Simulation summary

CaSnRuO6 in P-31c / DFT-r2SCAN / D(EF) with spin-orbit interaction: 0.45 per eV per atom
Ir₄Sn₃Ge in No. 6 / DFT-r2SCAN / D(EF) with spin-orbit interaction: 0.39 per eV per atom
Rh₄Zn₃Sn in No. 166 / DFT-r2SCAN / D(EF) with spin-orbit interaction: 0.30 per eV per atom
Sr3Au4Sb4 in Immm / r2SCAN+rVV10 / D(EF) with spin-orbit interaction: 0.29 per eV per atom